Calculated properties

Ni₂In₃ with 4 of 8 Ni atoms replaced by Ag was studied in r²SCAN, where its relative volume of formation equals -6.73 %, its ΔfH equals -0.1033 eV/atom and its energy relative to competing phases equals 0.036 eV/atom.
Within r²SCAN, AuIn2 with Sb on 7 of 14 In sites (remark: it fails the test of stability) is found to have a relative volume of formation of 0.605 %, a ΔfH of -0.0741 eV/atom and an energy relative to competing phases of 0.11 eV/atom.
Within r²SCAN, AuSn₄ with 1 of 4 Au atoms replaced by Pd is found to have a relative volume of formation of -1.15 %, a ΔfH of -0.1182 eV/atom and an energy relative to competing phases of 0.0219 eV/atom.
PdSn3 was studied in r²SCAN, where its relative volume of formation equals -5.93 %, its ΔfH equals -116.0 kJ/mol, its energy relative to competing phases equals 5.6 kJ/mol, its Young's modulus E equals 82.8 GPa, its volume modulus of elasticity equals 73 GPa and its shear modulus G equals 32 GPa.